crystal  symmetry  case  functional  energy of formation [eV]
Ag2ZnGeTe4  I-4  neutral Te vacancy (V_Te), Te-rich  r²SCAN+rVV10  1.82